formula & symmetry & method & result \\
\hline
Ta₂Al & I4/mmm & PET-MAD-S 1.6 (machine-learned potential) & unit-cell volume (Z = 2) 104.3 Å³ \\
KW₃Te₃ & R-3 & r2SCAN+rVV10 & unit-cell volume (hexagonal axes) 1118 Å³; number of formula units Z 6 \\
Sc₅C₂O₃ & C2/m & r2SCAN meta-GGA & unit-cell volume 233.8 Å³; number of formula units Z 2; volume per atom 11.69 Å³ \\
SrCaPd₂Ga₄Si₂ & C2 & r2SCAN meta-GGA & unit-cell volume 375.6 Å³; number of formula units Z 2 \\